{"formula": "zinc selenide (100)/Cu2HgGeS4(001)", "xc": "r2SCAN+rVV10", "work of separation per unit area [J m-2]": 1.10, "shortest interfacial contact distance [Å]": 2.38, "dipole-induced potential shift at the interface [eV]": 0.638}
{"formula": "RuSiP3O11", "sg": "R-3c, #167", "xc": "r²SCAN", "pressure coefficient dω/dp of the highest optical phonon [cm-1/GPa]": 2.5, "Grüneisen constant of the highest-frequency vibration": 0.11, "smallest Gruneisen parameter of phonon modes at 50 cm-1 and above": -0.5, "bulk modulus of elasticity [GPa]": 58}
{"formula": "Mg2Cu6As5", "sg": "I4/mmm, #139", "xc": "r²SCAN", "E_form [eV atom⁻¹]": -0.06}
{"formula": "Co4PtRh3", "sg": "R3m, #160", "case": "P = 10 GPa", "xc": "PBEsol", "average volume per atom [Å³ per atom]": 12.0}
{"formula": "β-MnS", "sg": "F-43m", "xc": "r²SCAN", "mean local plus induced spin moment per Mn atom [Bohr magnetons]": 4.76}
{"formula": "Ni2AlO4", "sg": "Imma, #74", "xc": "HSE06", "size of the largest magnetic moment inside any nickel atomic sphere [Bohr magnetons]": 1.66}
{"formula": "Ca2NiC2", "sg": "C2/c, #15", "xc": "PBEsol+DMFT at 600 K with a fixed double counting, paramagnetic", "DMFT bandgap Eg in the PM phase [eV]": 0.0, "DMFT mass enhancement": 1.03, "DMFT-calculated electronic heat capacity coefficient per f.u. [mJ/(mol K²)]": 7.2, "largest instantaneous local magnetic moment along one axis from DMFT [Bohr magnetons]": 0.96, "largest persistent on-site moment along one axis in the paramagnetic DMFT solution [Bohr magnetons]": 0.00}
{"formula": "ferroelectric LiTaO3", "sg": "R3c", "case": "+1.6% biaxial strain in the (10-10) plane", "xc": "r2SCAN+D3(BJ)", "orientationally averaged electronic relative permittivity εr,∞": 4.578, "polarization-averaged long-wavelength refractive index": 2.140, "lab value": "unstrained LiTaO3 (R3c): electronic permittivity 4.527 (single crystal, along c, 300 K, polarized infrared reflectivity), refractive index 2.18"}
{"formula": "Zr2Se(100) on zirconium triselenide (001)", "xc": "r2SCAN+rVV10 with HSE06 band edges", "remark": "this method failed a lab check: a barrier's change between two metals on one substrate", "n-type Schottky barrier [eV]": 0.0481, "p-type Schottky barrier [eV]": 0.899}
{"formula": "Cu3ZnGa", "sg": "Cmcm", "xc": "r²SCAN", "number of electrons in occupied 3d states per Cu atom": 9.8, "centroid of the occupied Cu 3d PDOS (EF = 0) [eV]": -3.29, "number of electrons in occupied 3d states per Zn atom": 10, "centroid of the occupied Zn 3d PDOS (EF = 0) [eV]": -7.63, "number of electrons in occupied 4s states per Ga atom": 1.4, "centroid of the occupied Ga 4s PDOS (EF = 0) [eV]": -6.79}
{"formula": "InAlPSb", "sg": "Pmc21", "xc": "r²SCAN", "lowest optical-branch frequency at the BZ center (negative for an imaginary mode) [cm^-1]": 37.48, "mean phonon thermal conductivity κph at a temperature of 300 K [W/mK]": 17.83, "Tr(κL)/3 at 300 K with zero isotopic mass variance [W/mK]": 17.96}
{"formula": "Ba2CaBi2", "sg": "Cmc21", "case": "Ba vacancy, site 4a at 0 0.04 0", "xc": "HSE06", "remark": "further charges may be stable", "transition level ε(2+/2−) measured from the VBM [eV]": 0.37, "transition level ε(2+/2−) measured down from the CBM [eV]": 0.99}
{"formula": "aluminum nitride", "case": "Sc-on-Al substitution adjacent to a C-on-N substitution", "xc": "HSE06", "remark": "C_N–Sc_Al(+4) may not be converged; shallow levels aren't counted", "max. stable charge state [e]": 4}
{"formula": "Nb2FePtSn2", "sg": "I-42d", "case": "holes", "xc": "HSE06+SOC", "maximum power factor divided by relaxation time at 300 K [×10¹⁰ W/(m K² s)]": 18, "maximum power factor divided by relaxation time at 600 K [×10¹⁰ W/(m K² s)]": 43, "maximum power factor divided by relaxation time at 900 K [×10¹⁰ W/(m K² s)]": 67}
{"formula": "ZnWO4", "sg": "P2/c", "case": "Sb substituting for Zn, 1 in 4", "xc": "vdW-DF-C09", "net μ_spin per cell [Bohr magnetons]": 0.969, "max. atomic spin moment ms [Bohr magnetons]": 0.249}
{"formula": "Zr6CuSi2", "sg": "P-62m, #189", "xc": "optB88-vdW", "density of states within about 0.2 eV of the Fermi energy [states/eV per atom]": 1.131}